Ca2MnO4 (I4/mmm) by r²SCAN+DMFT at 600 K with no U on the anions -> optical absorption edge of the insulator at α = 5 μm⁻¹ from dynamical mean-field theory 2.0 eV, α_sol (200 nm insulator film, DMFT) 39 %, α_DMFT(λ = 633 nm) 3.1 per μm, reflectivity at 633 nm (DMFT) 22 %, paramagnetic gap from the DMFT optics calculation 1.2 eV